Calculated properties

crystal, symmetry, functional, remark, result
Al₂PAs, P3m1, GFN1-xTB (tight binding), -, unit cell volume 257.6 Å³; number of formula units Z 3
InTe, Fm-3m, SevenNet-l3i5 (machine-learned potential), -, volume of the unit cell (Z = 4) 248.7 Å³
Hf₄Rh₅Ir, C2/m, r²SCAN, -, unit cell volume 327.6 Å³; number of formula units Z 2
NdHg, Pm-3m, LDA+U, "doubtful: the run may have ended in a false, metastable or unconverged electronic or spin state", cell volume V (2 atoms) 55.81 Å³
RuPtCuAl, Pmmm, BEEF-vdW, -, volume of the conventional unit cell 55.30 Å³; number of formula units Z 1
CsSr₂SbO₅, Immm, GGA-PBEsol, -, cell volume (Z = 2) 294.5 Å³
Cs₃InAs₂, Ibam, r2SCAN+rVV10, -, cell volume (24 atoms) 944.9 Å³
YAgCuZn, F4̄3m, PET-OMat-S (machine-learned potential), -, volume of the unit cell (Z = 4) 296.6 Å³
double perovskite Sr₂DyRuO₆, -, r²SCAN, -, unit cell volume (20 atoms) 273.6 Å³
hexagonal-diamond Ge, -, GGA-PBE, -, volume of the conventional unit cell 95.36 Å³; number of atoms in the cell 4
LaMo2Si2C, P4/mmm, PET-OMAD-S (machine-learned potential), -, unit cell volume (6 atoms) 96.00 Å³
ScAuSi, P6̄m2, r²SCAN, -, conventional cell volume 106.0 Å³; number of formula units Z 2; volume per atom 17.67 Å³
Ba2Lu2O5, Ima2, GGA-PBEsol, -, conventional cell volume (Z = 4) 628.5 Å³; volume per atom 17.46 Å³
BiRhS, P2₁3, r2SCAN+rVV10, -, cell volume V (12 atoms) 233.4 Å³
gamma TiAl, -, r²SCAN, -, conventional cell volume (Z = 1) 32.12 Å³; volume per atom 16.06 Å³
NiIrTe₆, R3̄, r²SCAN, -, unit-cell volume (hexagonal axes) 591.6 Å³; number of atoms in the cell 24
AgNiAu3Sn, R3m, GGA-PBEsol, -, cell volume V (hexagonal axes) 316.9 Å³; number of formula units Z 3
Ta₂VN₃, P6̄, PET-OMAD-S (machine-learned potential), -, unit-cell volume (6 atoms) 63.17 Å³
ZrRuCuZn, Pmmm, GGA-PBEsol, -, conventional cell volume (4 atoms) 58.98 Å³
In₁₂C₂P₃N, P1, HSE06, -, volume of the conventional unit cell 369.1 Å³; number of atoms in the cell 18; volume per atom 20.51 Å³
GeVSe₄, P2/m, r2SCAN+rVV10, -, cell volume V (Z = 1) 133.1 Å³; volume per atom 22.19 Å³
Be₆TeO₅, P31m, LDA, -, unit cell volume (Z = 1) 105.3 Å³; volume per atom 8.775 Å³
KLiCdO2, C2/m, r2SCAN+rVV10, -, cell volume V 301.5 Å³; number of formula units Z 4
Bi₅SbSe₂Te₇, P3m1, PET-OMat-S+D3(BJ) (machine-learned potential), -, unit cell volume 483.4 Å³; number of formula units Z 1; volume per atom 32.22 Å³